## monoclinic OsCuBr₆ (C2/m, #12)
r²SCAN+rVV10 results
electron DOS mass mde: 9.5 m0
effective DOS Nc (T = 300 K): 7.4e+20 cm⁻³
splitting between the lowest CB and the next like-spin CB: 0.00 eV
hole mass: 3.3 m0
density-of-states mass md* for holes: 6.5 m0
hole effective density of states (Nv) at room temperature: 4.2e+20 cm⁻³

## Ta2NiSe7 (C2/m), electrons
HSE06 with spin–orbit coupling results
thermopower S with 1e+18 carriers/cm³ at 900 K: -2 μV/K
thermopower S with 1e+19 carriers/cm³ at 900 K: -3 μV/K
thermopower S with 1e+20 carriers/cm³ at 900 K: -11 μV/K
thermopower S with 1e+21 carriers/cm³ at 900 K: -41 μV/K

## orthorhombic barium nitride (Fddd, #70)
the learned potential PET-MAD, at its own relaxed structure and not DFT's results
volume V after geometry optimisation with a machine-learned force field: 28.13 Å³ per atom
MLFF-predicted E_form after MLFF relaxation: -0.554 eV/atom
ΔE_MLIP vs. competing phases (all phases MLIP-relaxed): 63 meV/atom
measured: Ba3N2 (phase not stated): formation enthalpy -90.7 kcal/mol (298 K)

## BaMgS2 (P21/c)
r²SCAN+rVV10 results
energy separation between the two highest valence bands: 0.00 eV

## largely disordered Ir3La on amorphous ZrO2
r2SCAN results
remark: a learned potential made the glass
vacuum work function of the electrode cleaved from the insulator: 2.743 eV
rigid work of separation: 3.595 J/m²

## tetragonal Bi₃O₂S₃ (I4/mmm, #139), (001) slab, S-terminated, with Bi beneath, from the bulk band edges
HSE06 results
surface ionization energy: 5.0 eV

## Ta2GeC (P63/mmc)
Eliashberg theory (on r²SCAN's linear response, with PBEsol's spin-orbit correction) results
Sommerfeld constant from r2SCAN with any spin-orbit coupling correction included: 3.59 mJ/(mol K²)
anisotropic Eliashberg Tc (r2SCAN, with any spin-orbit correction): 0.3 K
total EPC strength: 0.38
isotropic Migdal–Eliashberg critical temperature: 0.2 K
clean-limit London penetration depth (r2SCAN, with any spin-orbit correction): 52 nm
r2SCAN superconducting coherence length in the clean limit, including any spin-orbit correction: 2737 nm

## cubic AlRuFeV (F4̄3m, #216)
r2SCAN results
mean Bader effective charge QB of V: 1.13 e
mean Bader effective charge QB of Fe: -0.93 e
mean Bader effective charge QB of Ru: -2.18 e
mean Bader effective charge QB of Al: 1.98 e

## trigonal CrMo₂ (P3̄m1, #164), (0001) slab, film thickness 5.3 Å
PBEsol results
work function Φ: 3.9 eV

## CrIrSi2 (Pna21)
r2SCAN results
heat of formation: -0.5 eV/atom

## TaNiCu4 (F-43m)
TM results
D(E) averaged from about 0.4 eV below to about 0.4 eV above EF: 0.489 states/eV per atom

## monoclinic Sn₃InLa₃ (C2/m, #12)
r2SCAN results
heat of formation: -0.8 eV/atom

## rhombohedral Sc₃LaO₆ (R3, #146)
PBEsol results
remark: without LO-TO splitting
highest-frequency Γ mode without LO–TO splitting: 657 cm⁻¹

## rhombohedral Co₈MgY₃ (R3m, #160)
r2SCAN results
Co–Co nearest-neighbor distance: 2.44 Å
nearest-neighbour Y–Co distance: 2.84 Å
nearest-neighbour Mg–Co distance: 2.89 Å

## Ti6FeAs2 (P-62m)
r2SCAN results
remark: With all its spins parallel, the crystal lies 0.79 meV per spin above this order in r2SCAN, which is far more than in the model. So its spins don't follow the model, and none of these values can be relied on
Curie–Weiss θ: 316 K

## monoclinic CuBiIO₆ (C2/c, #15)
r2SCAN results
CBM effective mass: 7.10 m0